Task: estimate the r2SCAN result for HfN₆Nb₃Sc₂ (space group No. 12).
Answer: ρλ along the worst axis 24.6 ×10⁻¹⁶ Ω m²